{"formula": "NbAsO₄", "sg": "Pna2₁", "xc": "r²SCAN", "effective electron mass in the b direction [m₀]": 2.2, "effective electron mass in the a direction [m₀]": 5.9, "electron m* (∥ c) [m₀]": 23}
{"formula": "CdZnO₂", "sg": "Cmc2₁", "xc": "r²SCAN", "effective electron mass in the b direction [m₀]": 0.10, "effective electron mass in the a direction [m₀]": 0.12, "electron m* (∥ c) [m₀]": 0.15}
{"formula": "CaAlSiO4(OH)", "sg": "P212121", "xc": "r²SCAN", "effective electron mass in the a direction [m₀]": 0.42, "effective electron mass in the b direction [m₀]": 0.43, "electron m* (∥ c) [m₀]": 0.46}
{"formula": "AuScO₂", "sg": "P6₃/mmc", "xc": "r²SCAN", "conduction-band effective mass parallel to the ab plane [m₀]": 1.6, "electron m* (∥ c) [m₀]": 0.33}
{"formula": "Ac₂HgOsO₈", "sg": "C2/m", "xc": "r²SCAN", "effective electron mass in the b direction [m₀]": 1.2, "electron effective mass along an axis tilted 2 degrees from [101] [m₀]": 1.5, "electron effective mass along an axis tilted 13 degrees from [10−1] [m₀]": 1.9}
{"formula": "Cu₂Mg₃(AsO₄)₃", "sg": "C2/c", "xc": "r²SCAN", "effective electron mass in the b direction [m₀]": 24, "electron mass 6° off the a-axis [m₀]": 25}
{"formula": "YAsP₄", "sg": "P2₁/m", "xc": "r²SCAN", "effective mass of electrons at an angle of 15° to the normal of the (100) plane [m₀]": 0.33, "electron m* at 15° relative to the c axis [m₀]": 0.42, "effective electron mass in the b direction [m₀]": 1.0}
{"formula": "Sr2YSbO6", "sg": "P21/c", "xc": "r²SCAN", "effective electron mass in the b direction [m₀]": 0.44, "effective mass of electrons at an angle of 9° to the normal of the (100) plane [m₀]": 0.46, "electron m* at 9° relative to the c axis [m₀]": 0.47}
{"formula": "layered perovskite strontium pyroniobate", "sg": "Cmc2₁", "xc": "r²SCAN", "effective electron mass in the a direction [m₀]": 0.65, "electron m* (∥ c) [m₀]": 2.2, "effective electron mass in the b direction [m₀]": 5.7}
{"formula": "Hg₄SiSe₆", "sg": "Cc", "xc": "r2SCAN+rVV10", "electron effective mass along an axis tilted 11 degrees from [10−1] [m₀]": 0.070, "m_e* perpendicular to that axis [m₀]": 0.11}
{"formula": "K₂VBr₄", "sg": "Cmmm", "xc": "r2SCAN+U+rVV10", "electron m* (∥ c) [m₀]": 1.1, "effective electron mass in the a direction [m₀]": 2.8, "effective electron mass in the b direction [m₀]": 3.5}
{"formula": "AgCNH2S2", "sg": "I-42d", "xc": "r²SCAN", "conduction-band effective mass parallel to the ab plane [m₀]": 0.84, "electron m* (∥ c) [m₀]": 0.70}
{"formula": "Rb₄P₃", "sg": "Cmcm", "xc": "r2SCAN+rVV10", "effective electron mass in the a direction [m₀]": 0.56, "electron m* (∥ c) [m₀]": 1.6, "effective electron mass in the b direction [m₀]": 49}
{"formula": "Ba₃Tm₂O₅Cl₂", "sg": "I4/mmm", "xc": "r²SCAN", "conduction-band effective mass parallel to the ab plane [m₀]": 0.50, "electron m* (∥ c) [m₀]": 0.82}
{"formula": "Ti₂Rh₂SbAs", "sg": "Pm", "xc": "r²SCAN", "electron effective mass along an axis tilted 4 degrees from [101] [m₀]": 0.67, "electron effective mass along an axis tilted 4 degrees from [10−1] [m₀]": 0.77, "effective electron mass in the b direction [m₀]": 0.78}
{"formula": "Tl₂ZnNiF₆", "sg": "P4/mmm", "xc": "r2SCAN+U", "conduction-band effective mass parallel to the ab plane [m₀]": 0.83, "electron m* (∥ c) [m₀]": 1.3}
{"formula": "yttrium oxide fluoride", "sg": "Pbca", "xc": "r²SCAN", "electron m* (∥ c) [m₀]": 2.0, "effective electron mass in the b direction [m₀]": 2.1, "effective electron mass in the a direction [m₀]": 2.4}
{"formula": "Tl₂NpPuS₄", "sg": "P2/m", "xc": "r2SCAN+rVV10", "effective electron mass in the b direction [m₀]": 4.5, "effective electron mass in the a direction [m₀]": 20}
{"formula": "Bi₂CuPdO₆", "sg": "P2₁/c", "xc": "r²SCAN", "electron mass 3° off the a-axis [m₀]": 0.66, "effective electron mass in the b direction [m₀]": 2.2, "electron m* at 3° relative to the a–b plane normal [m₀]": 12}
{"formula": "NaTl₂TiBr₆", "sg": "P-1", "xc": "r2SCAN+U+rVV10", "electron mass 5° off the a-axis [m₀]": 2.2, "electron m* at 13° relative to the c axis [m₀]": 7.1, "effective electron mass at 13° to the b* axis [m₀]": 7.5}
{"formula": "KMgRuCl₆", "sg": "P312", "xc": "r2SCAN+rVV10", "conduction-band effective mass parallel to the ab plane [m₀]": 24}
{"formula": "C₂₆H₂₄N₆O₈", "sg": "P-1", "xc": "r2SCAN+rVV10", "electron mass 7° off the a-axis [m₀]": 2.5, "effective electron mass at 10° to the b* axis [m₀]": 6.8}
{"formula": "AgSeH", "sg": "Aem2", "xc": "r2SCAN+rVV10", "electron m* (∥ c) [m₀]": 0.22, "effective electron mass in the a direction [m₀]": 0.52, "effective electron mass in the b direction [m₀]": 0.58}
{"formula": "Li₄TiSe₄", "sg": "I-42m", "xc": "r²SCAN", "conduction-band effective mass parallel to the ab plane [m₀]": 1.1, "electron m* (∥ c) [m₀]": 4.0}